Calculated properties

Compound  Symmetry  Theory  Vibrational contribution to the free energy at 50 K [meV/atom]  Vibrational contribution to the free energy at 100 K [meV/atom]  Vibrational contribution to the free energy at 200 K [meV/atom]  Vibrational contribution to the free energy at 298 K [meV/atom]  Vibrational contribution to the free energy at 600 K [meV/atom]  Vibrational contribution to the free energy at 1000 K [meV/atom]
Pb2Li6O7  P-1  r2SCAN meta-GGA  64  62  53  37  -49  -220
spinel MnLu2Se4  -  r2SCAN+rVV10  24  18  -5  -41  -193  -454
Al2SbAs  I-42d  r2SCAN+rVV10  40  37  21  -5  -126  -344
SnCu3  Cmcm  r2SCAN meta-GGA  24  19  -4  -38  -188  -446
PtNa2O3  Fddd  r2SCAN meta-GGA  63  62  54  38  -47  -216
YCu3(OH)6Cl3  P-3m1  r2SCAN meta-GGA  135  133  124  107  27  -128
SmOF  Pnma  r2SCAN meta-GGA  51  48  36  14  -90  -287
SnMnO4  Cmmm  r2SCAN+U  76  75  68  55  -18  -171
LaZnPO  P4/nmm  r2SCAN meta-GGA  41  38  22  -3  -122  -338
Mn3Ca2O8  C2/m  r2SCAN+U  75  74  68  56  -16  -166
VScBa2O6  Fm-3m  r2SCAN meta-GGA  56  54  43  23  -74  -260
Ge2SbS3  P2_1/m  r2SCAN+rVV10  32  27  6  -25  -164  -407
RhCaTeO6  P312  r2SCAN meta-GGA  71  70  62  48  -32  -193
Sr4As2O  I4/mmm  r2SCAN+rVV10  25  20  -5  -41  -195  -458
half-Heusler NiTmSb  -  r2SCAN meta-GGA  26  22  1  -31  -174  -423
Rb2SrV4O12  P4/nbm  r2SCAN meta-GGA  67  63  49  26  -78  -271
L21-AlTiNi2  -  r2SCAN meta-GGA  38  35  20  -5  -124  -341
Ga2MnS4  P-42m  r2SCAN meta-GGA  41  38  23  -2  -119  -333
AlNi2Ti2Sb  I-42d  r2SCAN meta-GGA  42  40  28  6  -104  -307
TiCu2Ag2S4  I-42m  r2SCAN meta-GGA  35  30  9  -21  -157  -396
MgIrTaO6  P42nm  r2SCAN meta-GGA  71  70  62  48  -32  -193
L12 PdCu3  Pm-3m  r2SCAN meta-GGA  30  26  8  -22  -155  -392
AlLaTe2  Pm  r2SCAN+rVV10  24  18  -6  -42  -196  -460
Er5Sb3  P6_3/mcm  r2SCAN+rVV10  19  12  -15  -55  -220  -499